SnFeSbO₆ in P-31c by r2SCAN+U -> Vzz(Fe) 0.36 ×10²¹ V/m², iron electric field gradient (EFG) asymmetry parameter 0.00, Vzz(Sn) 6.59 ×10²¹ V/m², tin electric field gradient (EFG) asymmetry parameter 0.00, Vzz(Sb) 4.71 ×10²¹ V/m², antimony electric field gradient (EFG) asymmetry parameter 0.00
Zr₃O₃N₂ in Cm by r2SCAN -> elastic stiffness constant C46 -0.3 GPa
GaLaO₃ in Pm-3m by HSE06 -> enthalpy of formation -2.75 eV atom⁻¹
TaYN₂O in Pmc2₁, under 10 GPa pressure by PBEsol -> electron band mass 1.16 m0
Ga₆Au₂Pd in Immm by r2SCAN -> elastic stiffness constant C11 115 GPa, elastic stiffness constant C12 75.2 GPa, elastic stiffness constant C13 62.0 GPa, elastic stiffness constant C22 102 GPa, elastic stiffness constant C23 76.3 GPa, elastic stiffness constant C33 113 GPa
Sb2Se in C2/m by r2SCAN+rVV10 -> reflectance (λ = 450 nm) 76 %, reflectance (λ = 550 nm) 71 %, reflectance (λ = 633 nm) 69 %, reflectance (λ = 650 nm) 68 %
VCsF₄ (010) surface in P2/c, terminated by Cs over Cs and 4 F by r2SCAN+U -> vertical relaxation of surface cesium (negative towards the centre of the slab) -0.43 angstrom
Sn4SbSe7 in Cm by r2SCAN+rVV10 -> mean Sn Bader volume 21.9 Å^3, mean Sb Bader volume 22.3 Å^3, mean Se Bader volume 30.5 Å^3
Ge with a P₀.₉Ga₀.₁O₂.₄ overlayer by dielectric-dependent PBE0 (remark: a learned potential made the glass; this method failed its lab check) -> calculated insulator band gap 8.883 eV
Tl2AgBr3Cl in Amm2 by r2SCAN+rVV10 -> number of 6s electrons per thallium atom in filled states 2.0, band center ε_6s − E_VBM of occupied Tl states -3.57 eV, number of 6p electrons per thallium atom in filled states 0.8, number of 4d electrons per silver atom in filled states 9.6, band center ε_4d − E_VBM of occupied Ag states -3.93 eV, number of 4p electrons per bromine atom in filled states 5.3
Ga₅IrSc₃ in Amm2 by r2SCAN -> minimum iridium–gallium bond distance d_min 2.52 angstrom, shortest Ga–Ga distance 2.55 angstrom, minimum scandium–gallium bond distance d_min 2.81 angstrom
ZnAgLaAs₂ in P3m1, holes in the valence band by r2SCAN + spin-orbit coupling (remark: The undoped crystal's own electrons and holes change the coefficient by 10 μV/K or more up to 10¹⁸ per cm³ at 600 K and up to 10¹⁹ at 900 K, and the second set's often at heavier doping and lower temperature too. Those values hang on the gap, and on giving electrons and holes the same relaxation time. r2SCAN usually makes a gap too narrow. HSE06 gives these bands a gap of 0.71 eV) -> maximum PF/τ at room temperature 8.6 ×10¹⁰ W/(m K² s), maximum PF/τ at 600 K 30 ×10¹⁰ W/(m K² s), maximum PF/τ at 900 K 59 ×10¹⁰ W/(m K² s)
CoF₃ in I4/mcm by r2SCAN+U -> energy offset ΔE to the next same-spin valence band 0.00 eV
CoPd4Pt3 in C2/m by r2SCAN + spin-orbit coupling -> total spin magnetisation (μ₀M_spin) 0.45 T
Ag₄Pd in Immm by optB86b-vdW -> density of states within about 0.4 eV of the Fermi energy 0.314 states/eV per atom
Cu₂PdTi in Pmmn by LDA (remark: doubtful: it includes the strain energy of another functional's geometry) -> enthalpy of formation -0.31 eV atom⁻¹
Al₂MnCuBa₂F₁₄ in C2/c by r2SCAN+U -> spin splitting between the valence band edges 0.79 eV, opposite-spin conduction band edge above the CBM 3.98 eV
ThRb₂Br₄Cl₂ in C2/m by r2SCAN+rVV10 -> average net Bader charge per Rb atom 0.88 e, average net Bader charge per Th atom 2.48 e, average net Bader charge per Br atom -0.70 e, average net Bader charge per Cl atom -0.72 e
ML MoTe₂ with an Al₂Hf₂O₇ overlayer by r2SCAN with hybrid band edges (remark: a learned potential made the glass; this method failed its lab check) -> CBO (Al₂Hf₂O₇ relative to MoTe₂) 1.76 eV, VBO (MoTe₂ relative to Al₂Hf₂O₇) 3.509 eV
MnBPb in P21/m, spins up-up-down-down by HSE12s (remark: doubtful: the result may owe much to the strain of another method's geometry) -> energy difference ΔE with respect to the FM-initialised solution 76.08 meV per Mn atom
V₂NiTe₂O₁₀ in P-1, double counting: following, bands: r2scan, kelvin: 600 by r2SCAN+DMFT at 600 K with no U on the anions, paramagnetic -> gap in the paramagnetic DMFT spectral function 2.08 eV, largest long-lived local moment of the paramagnet along a single axis from dynamical mean-field theory 1.78 μ_B, largest unscreened (instantaneous) local moment along one axis within DMFT 1.85 μ_B
Al₅Ir₅Os₅Ti₂ZrHf₂ in P4mm by r2SCAN -> magnetic moment 0.00 μB per atom
PtPdLa₄Si₆ in C2 by PBEsol -> enthalpy of formation -0.96 eV atom⁻¹
PrKTe₂ in R-3m by HSE06 -> undoped conductivity σ divided by scattering time τ at 900 K 9.7e-05 ×10¹⁸ per Ω m s